First-principles data

Q: What does DFT-PBEsol give for cubic hafnium nitride (Fm-3m) (with the lattice vectors of HfC) (remark: doubtful)?
A: The λ is 0.881.

Task: estimate the Boltzmann equation in PET-MAD, on a structure that the potential relaxed and DFT didn't result for hexagonal gallium rhodium oxide GaRhO$_{3}$ (P6$_{3}$/mmc) (temperature: 300, grain: 20).
Answer: coherence fraction κ$_{C}$/κ$_{L}$ at 300 K (MLIP, BTE) 0.0 %, proportion of heat-carrying phonon scattering due to 4-phonon interactions at 300 K (Peierls-Boltzmann equation, machine-learning force field) 4 %, phonon mean free path at 50% cumulative lattice thermal conductivity at 300 K (BTE, machine-learning potential) 117.5 nm and κ$_{l}$,avg (grain size 20 nm, 300 K, MLIP-BTE) 12.68 W m⁻¹ K⁻¹

Task: estimate the DFT-r2SCAN result for LiBe2BO4 (I-42m).
Answer: density 2.99 g/cm³, decomposition energy (negative if stable) 35 meV per atom and energy of cohesion 6.08 eV per atom

Q: What does r²SCAN+rVV10 give for rhombohedral thallium barium sulfide Tl$_{2}$BaS$_{2}$ (R-3m)?
A: The volume per atom is 30.9 A^3/atom.

Q: What does DFT (LDA) give for a sheet of Cd2AsPSe6 (remark: doubtful)?
A: The electron affinity (EA) is 4.86 eV.

Q: What does an optimally tuned hybrid with spin-orbit coupling give for tetragonal sodium thallium fluoride NaTlF$_{4}$ (I4$_{1}$/amd)?
A: The computed band gap E$_{g}$ is 5.99 eV.

Task: estimate the PBE+D3(BJ) result for a nanosheet of AsBrZr (bilayer, parallel stacking, As over Br).
Answer: computed min. direct gap 1.252 eV

Experimentally, UO3 (Pm-3m) has a density of 6.7 g/cm³ (δ, cubic).
Task: estimate the r²SCAN+rVV10 result for δ-uranium trioxide.
Answer: density 6.73 g/cm³, decomposition energy (negative if stable) 39 meV per atom and energy of cohesion 6.84 eV per atom

Q: What does LAK give for B1 lead sulfide (+1.5% (001) biaxial strain)?
A: The ΔE vs. the undeformed cell is 4.843 meV per atom and the avg. in-plane stress (+ = tension) is 1.770 GPa.

Experiment gives LaMn0.5Ni0.5O3 (alloy, orthorhombic, Pnma) a Curie-Weiss temperature of 300 K.
Q: What does r²SCAN+U fit to orders give for La2NiMnO6 (P21/c)?
A: The magnon bandwidth from energy mapping is 169 meV and the Curie–Weiss temperature Θ$_{CW}$ from exchange parameters fitted to magnetic orderings is 350 K.

Q: What does r²SCAN+U give for triclinic chromium fluoride Cr$_{3}$F$_{7}$ (P-1)?
A: The computed band gap E$_{g}$ is 2.22 eV.

Q: What does PET-OMat-S+D3(BJ) (machine-learned potential) give for a nanosheet of trigonal GaSeTeTl (P3m1) (1L nanosheet)?
A: The cleavage energy is 0.31 J/m2.